Computed values

| compound | symmetry | theory | remark | Pugh's ratio B/G | longitudinal wave velocity [km/s] | speed of sound (transverse waves) [km/s] | average sound velocity [km/s] | Debye characteristic temperature [K] | theoretical minimum κ_L [W/(m K)] |
|---|---|---|---|---|---|---|---|---|---|
| CoZn2 | Cmcm | r2SCAN | metallic, and in good metals electrons carry most of the heat | 2.53 | 4.92 | 2.50 | 2.81 | 361 | 1.0 |
| trigonal Sr₃MgSi₂O₈ (tristrontium magnesium disilicate) | P3̄m1, #164 | r2SCAN | - | 1.59 | 6.81 | 3.99 | 4.42 | 564 | 1.5 |
| YRhGa4Al | P4/mmm | r2SCAN | metallic, and in good metals electrons carry most of the heat | 1.71 | 5.15 | 2.95 | 3.28 | 373 | 0.90 |
| Ni3Cu7 | C2/m | r2SCAN | metallic, and in good metals electrons carry most of the heat | 2.81 | 5.39 | 2.65 | 2.97 | 397 | 1.2 |